First-principles data

Pb$_{2}$MnF$_{6}$ (C2/m, #12) / r²SCAN+U / volume of the conventional unit cell 269.1 Å³ / number of atoms in the cell 18 / volume per atom 14.95 Å³
TiZrSnS$_{6}$ (R3, #146) / rev-vdW-DF2 / unit cell volume (hexagonal axes) 583.4 Å³ / number of formula units Z 3
CdCrSe2 (R3m) / PBEsol / unit cell volume (hexagonal axes, 12 atoms) 307.4 Å³ / volume per atom 25.61 Å³
Ca$_{2}$ZnN$_{2}$ (I4/mmm, #139) / PBEsol / volume of the conventional unit cell 157.1 Å³ / number of atoms in the cell 10
MgIr$_{2}$In$_{4}$ (R$\bar{3}$m, #166) / r²SCAN / unit-cell volume (hexagonal axes) 474.4 Å³ / number of atoms in the cell 21
TiS (I41md) / LDA / unit-cell volume 111.9 Å³ / number of formula units Z 4
LiNiGa$_{6}$ (P4/mmm, #123) / HSE06 / unit cell volume (Z = 1) 137.4 Å³
Ba$_{3}$HfZrTiO$_{9}$ (P3m1, #156) / r²SCAN+D3(BJ)-ATM / unit cell volume (Z = 1) 208.9 Å³
K$_{6}$Au$_{2}$Si$_{3}$Ge$_{5}$ (Pm, #6) / r²SCAN / cell volume (16 atoms) 478.4 Å³
Hf4CoGa (P4/mcc) / r²SCAN / volume of the conventional unit cell (12 atoms) 225.6 Å³
Sc$_{6}$SbSe$_{5}$ (C2/m, #12) / PBEsol / volume of the unit cell 490.2 Å³ / number of formula units Z 2
Cu$_{3}$SbS$_{3}$ (R3c, #161) / r²SCAN / conventional cell volume (hexagonal axes, 42 atoms) 803.5 Å³
SnSi$_{3}$Ge$_{4}$ (P$\bar{4}$3m, #215) / PET-OMat-S (machine-learned potential) / conventional cell volume 189.8 Å³ / number of formula units Z 1
Sc$_{4}$Se$_{3}$S$_{2}$ (C2/m, #12) / r²SCAN+rVV10 / conventional cell volume (18 atoms) 373.9 Å³
PbSnTe2 (R3m) / PBEsol / unit cell volume (hexagonal axes, Z = 3) 395.2 Å³
P$_{2}$TeO$_{7}$ (P$\bar{1}$, #2) / rev-vdW-DF2 / conventional cell volume 256.8 Å³ / number of formula units Z 2
Rb$_{4}$MnF$_{6}$ (I4/mmm, #139) / r²SCAN+U / unit cell volume 434.5 Å³ / number of formula units Z 2 / volume per atom 19.75 Å³
GeSi$_{3}$ (P$\bar{4}$m2, #115) / r²SCAN / unit cell volume 83.29 Å³ / number of atoms in the cell 4 / volume per atom 20.82 Å³
V$_{6}$SnSb (Pm$\bar{3}$, #200) / PBEsol / volume of the conventional unit cell 116.6 Å³ / number of atoms in the cell 8 / volume per atom 14.58 Å³
Li2BaSi6O14 (P2) / r²SCAN / unit cell volume 314.6 Å³ / number of formula units Z 1
Rb$_{2}$Mg$_{8}$YLuSb$_{8}$ (C2/m, #12) / PBE / unit-cell volume 1209 Å³ / number of atoms in the cell 40
BaMn3Se4 (P3121) / r²SCAN / conventional cell volume 666.2 Å³ / number of formula units Z 3 / volume per atom 27.76 Å³
ilmenite zinc metastannate / PBE / conventional cell volume (hexagonal axes, Z = 6) 362.2 Å³
Sn2SiGe2 (C2/m) / r²SCAN / unit cell volume 220.7 Å³ / number of atoms in the cell 10